DFT results

chalcopyrite ZnSnAs2 [I-42d] | PBE | conventional cell volume (16 atoms): 419.7 Å³
rock-salt SrO [Fm-3m] | PET-OMAD-S (machine-learned potential) | conventional cell volume (Z = 4): 134.6 Å³
Ti<sub>2</sub>V<sub>3</sub>C<sub>5</sub> [C2/m, monoclinic] | r2SCAN | conventional cell volume: 187.0 Å³ | number of formula units Z: 2
trigonal CMoN3TaV2 [P3m1] | MACE-MPA-0 (machine-learned potential) | conventional cell volume (Z = 1): 78.54 Å³